Calculated properties

We ran r2SCANh on Ca$_{7}$VMo$_{8}$O$_{32}$ (calcium vanadium molybdenum oxide) (space group P1, triclinic) and found that its calculated bandgap is 1.90 eV.

When Mg$_{5}$OS$_{4}$ (space group I$\bar{4}$m2, tetragonal) is calculated with HSE, the calculated bandgap is 4.51 eV.

When In3Ga5P2As6 (space group R3m) (at 2 GPa) is calculated with r2SCANh+SOC, the calculated bandgap is 0.84 eV.

When the V-Rh-Pt compound VRh$_{5}$Pt$_{6}$ (space group Immm, orthorhombic) is calculated with r²SCAN, the calculated bandgap is 0.00 eV.

When Ni$_{6}$N (nickel nitride) (space group P$\bar{3}$1m, trigonal) is calculated with HSE, the calculated bandgap is 0.00 eV.

When zinc-blende indium(III) phosphide (sheared by +3.6% between the [001] and [110] axes) is calculated with r²SCAN, the calculated bandgap is 0.89 eV. When unstrained InP (sphalerite, F-43m) is measured, the band gap is 1.35 eV (at Γ).

We ran DFT-LDA on the (110) surface of NbPd2 (space group I4/mmm) (11.8 Å film) and found that its calculated bandgap is 0.00 eV.

When CuAs (copper arsenide) (space group P6$_{3}$/mmc, hexagonal) is calculated with r²SCAN, the calculated bandgap is 0.00 eV.

We ran GGA-PBEsol on HfFeNi6 (space group P4/mmm) (-1% uniaxial strain along [001]) and found that its calculated bandgap is 0.00 eV.

When WO3 (space group P-3m1) is calculated with r²SCAN, the calculated bandgap is 2.55 eV. Experiment gives WO3 (P21/c) a band gap of 2.6 eV (bulk).

We ran GGA-PBEsol on RuCoAg2Al6 (space group P3m1) (-3.6% biaxial strain in the (10-10) plane, other dimensions held) and found that its calculated bandgap is 0.00 eV.

When KAg$_{3}$F$_{4}$ (potassium silver fluoride) (space group Pm$\bar{3}$n, cubic) is calculated with HSE, the calculated bandgap is 1.94 eV.